DFT results

At the HSE06 level, S_O-Li_i in wurtzite zinc oxide (remark: the host may rearrange around S_O(+2)) shows a binding energy (positive if they attract) (Fermi level at the valence band's top) of -0.02 eV.